Calculated properties

| Formula | Space group | System | Theory | Remark | Electron effective mass [m_0] |
|---|---|---|---|---|---|
| C13H13NOS | Pc | - | r2SCAN+rVV10 | - | 1.90 |
| Cd4HgMgSe4Te2 | Pmn2_1, orthorhombic | (2,2) superlattice | GGA-PBEsol | - | 0.05 |
| SrSn2Te3 (strontium tin telluride) | P-3m1, trigonal | - | r2SCAN+rVV10 | - | 0.19 |
| C13H16Ru | P212121 | at 4 GPa | HSE06+D3 | - | 3.38 |
| Na3CeAc2Se6 (sodium cerium actinium selenide) | C2/m, monoclinic | - | r2SCAN+rVV10 | - | 23.00 |
| BaCaMn2O5 (barium calcium manganese oxide) | P4/mmm, tetragonal | - | r2SCAN+U | - | 1.10 |
| CaMnO8Se2 | R-3, rhombohedral | - | r2SCAN+U | - | 0.48 |
| C6H6BrCdNO3 | P-1, triclinic | - | r2SCAN+rVV10 | - | 4.90 |
| CoTa2O6 (cobalt tantalum oxide) | P321, trigonal | - | r2SCAN+U | - | 3.40 |
| LiInTeSe | Cc | - | r2SCAN+rVV10 | - | 0.26 |
| Hf4O4S3Te | Pmm2, orthorhombic | - | rev-vdW-DF2 | - | 0.36 |
| C22H24O8 | P-1, triclinic | - | r2SCAN+rVV10 | - | 5.60 |
| Co2F5 (cobalt fluoride) | P-1, triclinic | - | r2SCAN+U | - | 14.00 |
| O5Pb2Se | C2/m, monoclinic | - | r²SCAN | - | 0.59 |
| PbSSe4Zn4 | R3m, rhombohedral | - | HSE12s | - | 0.90 |
| Cu2Mg3Cl8 (copper magnesium chloride) | C2/m, monoclinic | - | r2SCAN+rVV10 | - | 0.47 |
| Cl4I4Pb3Sn | P1, triclinic | - | rVV10 | doubtful: it relaxed to a cell whose proportions differ from the given one's by over 8% | 0.40 |
| C9H3Cl2NO2S | C2/c | at 1.5 GPa | rVV10 | - | 4.72 |
| O2PuTeY | I4mm, tetragonal | - | r²SCAN | - | 2.50 |
| MgHg3S4 (magnesium mercury sulfide) | P-43m, cubic | - | r2SCAN+rVV10 | - | 0.12 |
| C22H24S4 | P-1, triclinic | - | SCC-DFTB+LJ (tight binding) | - | 4.11 |
| Ga5InSe3Te3 | Cm, monoclinic | - | vdW-DF-cx | - | 0.26 |
| CaMnO3 (calcium manganese oxide) | Cmcm, orthorhombic | - | r2SCAN+U | - | 0.73 |
| BrLi3Mg2O6 | C2/m, monoclinic | - | r²SCAN | - | 1.30 |